Calculated properties

CsSc13Ti6S32 (space group P2/m) was studied in r2SCAN+rVV10, where its unit-cell volume equals 1289 Å³ and its number of formula units Z equals 1.
Pd3Te2 (space group Ibam) was studied in DFT (r2SCAN), where its volume of the conventional unit cell equals 400.2 Å³ and its number of atoms in the cell equals 20.
Cd2PAt (space group I-42d) was studied in MN15, where its unit cell volume (16 atoms) equals 526.6 Å³.
Mn8Sn (space group I4/mmm) was studied in PET-OMat-S (machine-learned potential), where its unit-cell volume equals 213.9 Å³ and its number of formula units Z equals 2.
Within revPBE+D3, β-SrCN2 is found to have a unit-cell volume (hexagonal axes, 12 atoms) of 211.6 Å³.
Ba2CdS3 (space group Immm) was studied in DFT (r2SCAN), where its cell volume (12 atoms) equals 344.0 Å³ and its volume per atom equals 28.67 Å³.
Within DFT (r2SCAN), Mo8Cr (space group I4/mmm) is found to have a volume of the conventional unit cell (18 atoms) of 275.0 Å³.
ordered Cd0.25Mg0.25Hg0.5S0.25Te0.75 (space group Pm) was studied in r2SCAN+D4, where its unit-cell volume (8 atoms) equals 255.3 Å³ and its volume per atom equals 31.91 Å³.